Simulation summary

## trigonal VHf3P4 (space group P3m1, #156)
r²SCAN results
bare plasma frequency ωpl: 2.48 eV
rms Fermi velocity ⟨v_F²⟩^(1/2): 3.98 ×10⁵ m/s
bulk resistivity × electron mean free path: 34.8 ×10⁻¹⁶ Ω m²
minimum plasma frequency: 1.63 eV
largest intraband plasma frequency: 2.81 eV
product of resistivity and electron mean free path along the most favourable axis: 27.8 ×10⁻¹⁶ Ω m²

## Ti4InGeC2 (space group P-6m2)
r²SCAN results
bare plasma frequency ωpl: 3.62 eV
rms Fermi velocity ⟨v_F²⟩^(1/2): 4.37 ×10⁵ m/s
bulk resistivity × electron mean free path: 16.7 ×10⁻¹⁶ Ω m²
minimum plasma frequency: 2.65 eV
largest intraband plasma frequency: 4.01 eV
product of resistivity and electron mean free path along the most favourable axis: 13.6 ×10⁻¹⁶ Ω m²

## orthorhombic Ga7Fe5Y (space group Imm2, #44)
r²SCAN results
bare plasma frequency ωpl: 3.37 eV
rms Fermi velocity ⟨v_F²⟩^(1/2): 3.86 ×10⁵ m/s
bulk resistivity × electron mean free path: 20.2 ×10⁻¹⁶ Ω m²
minimum plasma frequency: 3.12 eV
largest intraband plasma frequency: 3.81 eV
product of resistivity and electron mean free path along the most favourable axis: 16.4 ×10⁻¹⁶ Ω m²

## HfZrCu (space group P4/mmm)
r²SCAN results
bare plasma frequency ωpl: 3.39 eV
rms Fermi velocity ⟨v_F²⟩^(1/2): 4.20 ×10⁵ m/s
bulk resistivity × electron mean free path: 19.1 ×10⁻¹⁶ Ω m²
minimum plasma frequency: 2.79 eV
largest intraband plasma frequency: 3.65 eV
product of resistivity and electron mean free path along the most favourable axis: 15.9 ×10⁻¹⁶ Ω m²

## monoclinic Sn4Cu4Er3 (space group C2/m, #12)
r²SCAN results
bare plasma frequency ωpl: 3.16 eV
rms Fermi velocity ⟨v_F²⟩^(1/2): 6.10 ×10⁵ m/s
bulk resistivity × electron mean free path: 32.4 ×10⁻¹⁶ Ω m²
minimum plasma frequency: 2.49 eV
largest intraband plasma frequency: 3.85 eV
product of resistivity and electron mean free path along the most favourable axis: 23.4 ×10⁻¹⁶ Ω m²

## La3Mg5 (space group Im-3m)
r²SCAN results
bare plasma frequency ωpl: 2.66 eV
rms Fermi velocity ⟨v_F²⟩^(1/2): 3.11 ×10⁵ m/s
bulk resistivity × electron mean free path: 23.2 ×10⁻¹⁶ Ω m²

## orthorhombic InCuMg2 (space group Amm2, #38)
r²SCAN results
bare plasma frequency ωpl: 6.75 eV
rms Fermi velocity ⟨v_F²⟩^(1/2): 10.6 ×10⁵ m/s
bulk resistivity × electron mean free path: 12.1 ×10⁻¹⁶ Ω m²
minimum plasma frequency: 5.75 eV
largest intraband plasma frequency: 7.39 eV
product of resistivity and electron mean free path along the most favourable axis: 10.4 ×10⁻¹⁶ Ω m²

## RuRhPt4 (space group P4/mmm)
r²SCAN results
bare plasma frequency ωpl: 6.09 eV
rms Fermi velocity ⟨v_F²⟩^(1/2): 4.46 ×10⁵ m/s
bulk resistivity × electron mean free path: 6.66 ×10⁻¹⁶ Ω m²
minimum plasma frequency: 4.26 eV
largest intraband plasma frequency: 6.82 eV
product of resistivity and electron mean free path along the most favourable axis: 5.18 ×10⁻¹⁶ Ω m²

## NbFeRuIr (space group Pmmm)
r²SCAN results
bare plasma frequency ωpl: 4.63 eV
rms Fermi velocity ⟨v_F²⟩^(1/2): 4.59 ×10⁵ m/s
bulk resistivity × electron mean free path: 11.5 ×10⁻¹⁶ Ω m²
minimum plasma frequency: 4.27 eV
largest intraband plasma frequency: 5.05 eV
product of resistivity and electron mean free path along the most favourable axis: 9.53 ×10⁻¹⁶ Ω m²

## orthorhombic GaPr2 (space group Pnma, #62)
r²SCAN results
bare plasma frequency ωpl: 2.32 eV
rms Fermi velocity ⟨v_F²⟩^(1/2): 2.63 ×10⁵ m/s
bulk resistivity × electron mean free path: 25.6 ×10⁻¹⁶ Ω m²
minimum plasma frequency: 1.90 eV
largest intraband plasma frequency: 2.71 eV
product of resistivity and electron mean free path along the most favourable axis: 19.9 ×10⁻¹⁶ Ω m²

## orthorhombic Rh4Ni3Cr (space group Pmma, #51)
r²SCAN results
bare plasma frequency ωpl: 4.36 eV
rms Fermi velocity ⟨v_F²⟩^(1/2): 2.76 ×10⁵ m/s
bulk resistivity × electron mean free path: 8.34 ×10⁻¹⁶ Ω m²
minimum plasma frequency: 4.00 eV
largest intraband plasma frequency: 4.87 eV
product of resistivity and electron mean free path along the most favourable axis: 6.73 ×10⁻¹⁶ Ω m²

## tetragonal Ir3RhY4 (space group P4/mmm, #123)
r²SCAN results
bare plasma frequency ωpl: 3.81 eV
rms Fermi velocity ⟨v_F²⟩^(1/2): 6.10 ×10⁵ m/s
bulk resistivity × electron mean free path: 23.4 ×10⁻¹⁶ Ω m²
minimum plasma frequency: 3.62 eV
largest intraband plasma frequency: 4.17 eV
product of resistivity and electron mean free path along the most favourable axis: 20.4 ×10⁻¹⁶ Ω m²

## tetragonal Ca7Sb3O2 (space group I4/mmm, #139)
r²SCAN results
bare plasma frequency ωpl: 1.96 eV
rms Fermi velocity ⟨v_F²⟩^(1/2): 3.40 ×10⁵ m/s
bulk resistivity × electron mean free path: 46.4 ×10⁻¹⁶ Ω m²
minimum plasma frequency: 0.85 eV
largest intraband plasma frequency: 2.33 eV
product of resistivity and electron mean free path along the most favourable axis: 33.7 ×10⁻¹⁶ Ω m²

## orthorhombic AuNiFe (space group Imm2, #44)
r²SCAN results
bare plasma frequency ωpl: 6.26 eV
rms Fermi velocity ⟨v_F²⟩^(1/2): 6.13 ×10⁵ m/s
bulk resistivity × electron mean free path: 10.5 ×10⁻¹⁶ Ω m²
minimum plasma frequency: 6.06 eV
largest intraband plasma frequency: 6.46 eV
product of resistivity and electron mean free path along the most favourable axis: 10.2 ×10⁻¹⁶ Ω m²

## orthorhombic Co3Mn2Ge (space group Cmmm, #65)
r²SCAN results
bare plasma frequency ωpl: 3.13 eV
rms Fermi velocity ⟨v_F²⟩^(1/2): 2.92 ×10⁵ m/s
bulk resistivity × electron mean free path: 16.5 ×10⁻¹⁶ Ω m²
minimum plasma frequency: 2.75 eV
largest intraband plasma frequency: 3.59 eV
product of resistivity and electron mean free path along the most favourable axis: 13.1 ×10⁻¹⁶ Ω m²

## rhombohedral IrRh2La6N (space group R3, #146)
r²SCAN results
bare plasma frequency ωpl: 0.87 eV
rms Fermi velocity ⟨v_F²⟩^(1/2): 1.69 ×10⁵ m/s
bulk resistivity × electron mean free path: 125 ×10⁻¹⁶ Ω m²
minimum plasma frequency: 0.57 eV
largest intraband plasma frequency: 0.98 eV
product of resistivity and electron mean free path along the most favourable axis: 102 ×10⁻¹⁶ Ω m²

## hexagonal Ga3PdRhSc3Ge (space group P-6, #174)
r²SCAN results
bare plasma frequency ωpl: 3.33 eV
rms Fermi velocity ⟨v_F²⟩^(1/2): 4.12 ×10⁵ m/s
bulk resistivity × electron mean free path: 18.8 ×10⁻¹⁶ Ω m²
minimum plasma frequency: 2.62 eV
largest intraband plasma frequency: 4.43 eV
product of resistivity and electron mean free path along the most favourable axis: 10.2 ×10⁻¹⁶ Ω m²

## Fe5Pt (space group P4/mmm)
r²SCAN results
bare plasma frequency ωpl: 5.70 eV
rms Fermi velocity ⟨v_F²⟩^(1/2): 5.43 ×10⁵ m/s
bulk resistivity × electron mean free path: 11.3 ×10⁻¹⁶ Ω m²
minimum plasma frequency: 5.50 eV
largest intraband plasma frequency: 6.08 eV
product of resistivity and electron mean free path along the most favourable axis: 10.6 ×10⁻¹⁶ Ω m²

## Sr2CaPt4Sb3 (space group P-4m2)
r²SCAN results
bare plasma frequency ωpl: 3.61 eV
rms Fermi velocity ⟨v_F²⟩^(1/2): 5.12 ×10⁵ m/s
bulk resistivity × electron mean free path: 20.5 ×10⁻¹⁶ Ω m²
minimum plasma frequency: 3.39 eV
largest intraband plasma frequency: 3.71 eV
product of resistivity and electron mean free path along the most favourable axis: 18.2 ×10⁻¹⁶ Ω m²

## body-centered cubic tantalum
r²SCAN results
bare plasma frequency ωpl: 8.94 eV
rms Fermi velocity ⟨v_F²⟩^(1/2): 6.76 ×10⁵ m/s
bulk resistivity × electron mean free path: 4.33 ×10⁻¹⁶ Ω m²
observed: plasma energy = 6.2 eV

## HfTiAs2 (space group P-3m1)
r²SCAN results
bare plasma frequency ωpl: 3.48 eV
rms Fermi velocity ⟨v_F²⟩^(1/2): 3.67 ×10⁵ m/s
bulk resistivity × electron mean free path: 15.8 ×10⁻¹⁶ Ω m²
minimum plasma frequency: 3.01 eV
largest intraband plasma frequency: 4.28 eV
product of resistivity and electron mean free path along the most favourable axis: 11.3 ×10⁻¹⁶ Ω m²

## tetragonal ordered ScIn0.2Al0.8 (space group P4/mmm, #123)
r²SCAN results
bare plasma frequency ωpl: 2.91 eV
rms Fermi velocity ⟨v_F²⟩^(1/2): 3.92 ×10⁵ m/s
bulk resistivity × electron mean free path: 25.2 ×10⁻¹⁶ Ω m²
minimum plasma frequency: 2.16 eV
largest intraband plasma frequency: 3.23 eV
product of resistivity and electron mean free path along the most favourable axis: 21.4 ×10⁻¹⁶ Ω m²

## Hf5Ir3 (space group P63/mcm)
r²SCAN results
bare plasma frequency ωpl: 2.29 eV
rms Fermi velocity ⟨v_F²⟩^(1/2): 2.11 ×10⁵ m/s
bulk resistivity × electron mean free path: 22.5 ×10⁻¹⁶ Ω m²
minimum plasma frequency: 1.85 eV
largest intraband plasma frequency: 2.97 eV
product of resistivity and electron mean free path along the most favourable axis: 15.3 ×10⁻¹⁶ Ω m²

## tetragonal Au5Pt4 (space group I4/mmm, #139)
r²SCAN results
bare plasma frequency ωpl: 6.01 eV
rms Fermi velocity ⟨v_F²⟩^(1/2): 5.97 ×10⁵ m/s
bulk resistivity × electron mean free path: 9.08 ×10⁻¹⁶ Ω m²
minimum plasma frequency: 5.73 eV
largest intraband plasma frequency: 6.54 eV
product of resistivity and electron mean free path along the most favourable axis: 7.42 ×10⁻¹⁶ Ω m²